First-principles data

Within BLYP, La<sub>6</sub>MoS<sub>12</sub> [No. 148] (remark: doubtful: it includes the strain energy of another functional's geometry) is found to have a formation energy of -1.8 eV/atom.

B<sub>4</sub>Sc<sub>3</sub> [No. 71] was studied in DFT-HSE06 (remark: doubtful: it includes the strain energy of another functional's geometry), where its formation energy equals -0.7 eV/atom.

Within DFT-r2SCAN, Fe₂ErSi₂ [I4/mmm, tetragonal] is found to have a formation energy of -0.6 eV/atom.

B<sub>6</sub>CoMgNb [No. 51] was studied in DFT-PBEsol, where its formation energy equals -0.4 eV/atom.